Computed values

Compound; Symmetry; Functional; Remark; Formation energy [eV per atom]
Ti₄GeC₂P; #187; HSE06 hybrid DFT; doubtful: it includes the strain energy of another functional's geometry; -1.0
CdSc₂S₄; #111; HSE06 hybrid DFT; -; -1.5